Ba2CuOsO6 (I4/mmm) by r2SCANh → magnetic moment per formula unit 0.00 μB
SiAs4S8 (F-43m, No. 216) by r2SCAN+rVV10 → net moment per formula unit 0.00 μB
Cr3B4 (Immm, No. 71) by optB88-vdW → total magnetic moment per formula unit 0.00 μB
Fe15Mn (Pm-3m, No. 221) by LAK → magnetic moment 44.04 μB/formula unit
DyZr3N2 (P63/mmc) by DFT-r2SCAN (remark: 4f moments left out) → total spin moment 0.00 μB per formula unit
Sr4Ta6O19 (I23) by r2SCAN+rVV10 → total spin moment 0.00 μB/formula unit
Ta3Bi5 (P-3m1) by r2SCAN+rVV10 → magnetic moment 0.00 μB/formula unit
Ac2AsO2 (Cmce, No. 64) by DFT-PBEsol → total spin moment 0.00 μB per formula unit
Ba3Ge4O6 (P-1, No. 2) by DFT-r2SCAN → total spin moment 0.00 μB/formula unit
Mn2Li14O9 (P-3, No. 147) by AM05 (remark: another spin order may be lower) → net moment per formula unit 10.0 μB
Y2MnRu3 (P63/mmc) by DFT-r2SCAN → total magnetic moment 2.39 μB/formula unit
Na2HfF6 (P-31m) by DFT-r2SCAN → net magnetic moment 0.00 μB per formula unit
Ni5CoFe4 (P4/mmm, No. 123) by DFT-PBEsol (remark: another spin order may be lower) → total magnetic moment 14.71 μB per formula unit
Sn2Ru (I4/mcm, No. 140) by DFT-r2SCAN → net moment 0.00 μB/formula unit
InIrSr2O6 (C2/m, No. 12) by optB88-vdW (remark: other calculations of this phase find no net moment) → magnetic moment 1.98 μB per formula unit
half-Heusler ScNiBi (F-43m) by DFT-r2SCAN → total moment μ_tot 0.00 μB per formula unit
Co3Cu2O4 (Pca21, No. 29) by r2SCAN+U → net moment 0.00 μB/formula unit
Mn2TiHf (Fm-3m, No. 225) by DFT-r2SCAN → magnetic moment 3.6 μB per formula unit
CrZrHf2C4 (C2/m, No. 12) by vdW-DF-C09 (remark: another spin order may be lower) → total spin moment 1.60 μB/formula unit
Bi(TeO3)F (P21/c) by r2SCAN+D4 → total magnetic moment per formula unit 0.00 μB
BaHfN2 (I-42d) by DFT-PBE → total spin moment 0.00 μB/formula unit
Cu3AgCo3 (R3m, No. 160) by DFT-PBEsol (remark: another spin order may be lower) → magnetic moment 4.88 μB/formula unit
YCaAs (Pnma, No. 62) by DFT-PBE → total magnetic moment 1.93 μB per formula unit
ZrSiTe (P4/nmm, No. 129) by rev-vdW-DF2 → net moment 0.00 μB/formula unit